r2SCAN meta-GGA run on K2MgCdBi2 (space group P-4m2) finished: unit cell volume = 201.9 Å³, number of formula units Z = 1
r2SCAN+rVV10 run on MgGa2Se4 (magnesium gallium selenide) (space group I-4) finished: volume of the conventional unit cell (Z = 2) = 351.3 Å³
r2SCAN0 run on Al2As3Ga (space group P6_3mc) finished: cell volume (Z = 2) = 269.4 Å³
r2SCAN meta-GGA run on rutile-type iridium dioxide finished: cell volume V (6 atoms) = 63.66 Å³
PET-OMat-S (machine-learned potential) run on zircon-type scandium orthovanadate (space group I4_1/amd) finished: unit cell volume = 292.5 Å³, number of atoms in the cell = 24, volume per atom = 12.19 Å³
Tersoff (force field) run on hexagonal diamond (carbon) finished: volume of the unit cell (4 atoms) = 22.67 Å³
r2SCAN meta-GGA run on AlGe2K3Na2S8 (space group P1) finished: unit cell volume (Z = 1) = 416.3 Å³
r2SCAN meta-GGA run on ReNi5 (space group P-62m) finished: unit cell volume = 66.36 Å³, number of atoms in the cell = 6, volume per atom = 11.06 Å³